RbLaSiC$_{4}$N$_{8}$ (space group I$\bar{4}$), neutral Si on the C site (SiC), supercell size: 30 atoms; HSE06 hybrid DFT; calculated widest gap near the Fermi level 4.377 eV; calculated gap between filled and empty levels 4.377 eV
Mn$_{2}$Ni$_{5}$Ga (space group I4/mmm); r2SCAN meta-GGA; nearest neighbours (Ni–Ga) 2.48 Å; nearest neighbours (Ni–Ni) 2.48 Å; nearest neighbours (Mn–Ni) 2.53 Å
MoOs$_{3}$ (space group P6$_{3}$/mmc); r2SCAN meta-GGA; field gradient Vzz (Mo) -4.94 ×10²¹ V/m²; field gradient's asymmetry (Mo) 0.00; quadrupole coupling size (Mo) 2.63 MHz; highest NQR line (Mo) 0.788 MHz
CaYPt$_{4}$In$_{2}$ (space group P$\bar{6}$m2); N12; density of states within about 0.2 eV of the Fermi level 0.446 states/eV per atom
Ti4AgAl3 (space group I4/mmm); r2SCAN-L; volume 16.1 Å³/atom
Ba$_{3}$Sn$_{5}$ (space group Cmcm); PBEsol with the coupling to phonons; Sommerfeld coefficient γ 14.66 mJ/(mol K²)
YAgMgF$_{6}$ (space group P4$_{2}$nm); r2SCAN meta-GGA; electron effective mass 0.62 m_e
ZnS2 (space group Pa-3); r2SCAN meta-GGA; formation energy -0.51 eV/atom
ordered Sr$_{0.5}$Ca$_{0.5}$CoN (space group Pmmm); r2SCAN meta-GGA; largest atomic moment 1.36 μB; magnetisation 0.00 T; lead of parallel spins over the best other order -319 meV per magnetic atom
ordered Cd$_{0.8}$Hg$_{0.2}$S$_{0.8}$Te$_{0.2}$ (space group Imm2); DFT-LDA (remark: doubtful: it includes the strain energy of another functional's geometry); formation energy -0.49 eV/atom
PdPt$_{6}$Ag (space group Amm2); r2SCAN meta-GGA; mean interband ε2 from 800 to 2500 nm 55
Sr2Co2ScN3 (space group P2/m); r2SCAN meta-GGA; energy above competing phases 95 meV/atom
Rh2CrGe (space group I4/mmm); r2SCAN meta-GGA; permittivity at 633 nm (ε1) 14; permittivity at 633 nm (ε2) 37
Rb3Bi(PO4)2 (space group P-3m1); r2SCAN shifted to the HSE06 gap + SOC; refractive index at 589 nm (across c) 1.74; refractive index at 589 nm (along c) 1.75
Ti3Fe2Ag (space group P4/mmm); r2SCAN meta-GGA; permittivity at 633 nm (ε1) -2.3; permittivity at 633 nm (ε2) 21
Ti$_{3}$Pd$_{3}$Ge$_{2}$Si, (10$\bar{1}$0)-oriented film, thickness: approx. 11 Å, indexing: ordered cell, substitution: Ta for outermost Ge; HSE06 hybrid DFT; work function 4.01 eV
C$_{4}$H$_{3}$N$_{3}$O (space group Pna2$_{1}$); HSE06 hybrid DFT; calculated band gap 4.42 eV
TlBiPo2 (space group R-3m); r2SCAN+rVV10; volume 36.6 Å³/atom
Ba6Bi2ON (space group Fm-3m); r2SCAN+rVV10; field gradient Vzz (N) 0.00 ×10²¹ V/m²
AgHN2O6 (space group C2/c, #15); r2SCAN+rVV10; electron mass (at 13° from the normal to the bc plane) 3.6 m_e; electron mass (along b) 7.1 m_e; electron mass (at 13° from c) 19 m_e
MgMnSnO$_{4}$ (space group Imma); r2SCAN+U; electron density of states mass 0.32 m_e; effective density of conduction states at 300 K 4.5e+18 per cm³; distance to the next conduction band of its spin 2.51 eV; hole mass 3.8 m_e; hole density of states mass 8.1 m_e; effective density of valence states at 300 K 5.8e+20 per cm³
diamond cubic Si; r2SCAN meta-GGA; lattice thermal conductivity along a at 300 K by the Boltzmann equation in r2SCAN 159.71 W/(m K); lattice thermal conductivity along b at 300 K by the Boltzmann equation in r2SCAN 159.71 W/(m K); lattice thermal conductivity along c at 300 K by the Boltzmann equation in r2SCAN 159.71 W/(m K); free path beyond which half of the heat is carried at 300 K by the Boltzmann equation in r2SCAN 445.9 nm; mean lattice thermal conductivity with one isotope of each element at 300 K by the Boltzmann equation in r2SCAN 169.54 W/(m K); share of the heat-carrying phonons' scattering that is by four-phonon collisions at 300 K by the Boltzmann equation in r2SCAN 7.0 % [experiment: thermal conductivity = 1.48 W/(cm K), or 148 W/(m K) (diamond, 300 K), thermal conductivity = 150 W/(m K) (diamond cubic, 300 K)]
Ti$_{2}$NbAl$_{2}$ (space group Pmn2$_{1}$); DFT (PBEsol); magnetic moment 0.00 μB/atom
BeCdGe$_{2}$P$_{4}$ (space group I$\bar{4}$), (110) slab; r2SCAN+rVV10; surface energy 1.00 J/m2